DFT results

We ran r2SCAN+rVV10 on CdICl2 (space group P-1, #2) and found that its effective mass of electrons in the layer plane is 0.43 m_0, its electron effective mass mn* (density of states) is 2.4 m_0, its CB effective density of states at 300 K is 9.6e+19 cm^-3, its gap to the next-higher conduction band is 2.40 eV, its effective hole mass is 1.6 m_0 and its intralayer hole effective mass is 1.1 m_0.

When ZrPtAl (space group Pnma, #62) is calculated with r²SCAN, the ⟨q_Bader⟩(Zr) is 1.71 e, the ⟨q_Bader⟩(Pt) is -3.45 e and the ⟨q_Bader⟩(Al) is 1.75 e.

When AuGaSSe (space group I212121) is calculated with PBEsol, the cell volume per atom is 22.3 Å³/atom.

When amorphous Fe55Si20Zr19Co6 is calculated with r²SCAN (remark: a learned potential made the glass), the density ρ is 6.847 g/cm³, the average number of nearest neighbors per atom is 12.21, the average distance between bonded atoms is 2.688 Å and the energy of formation ΔEf is -0.184 eV atom⁻¹.